First-principles data

At the DFT-PBEsol level, TaNbAs2 (Imm2) (under -2.4% of biaxial strain in the (001) plane ({001} on the underlying tetragonal axes)) shows a lattice constant a of 3.344 Å, a lattice constant b of 3.363 Å and a lattice constant c of 11.93 Å.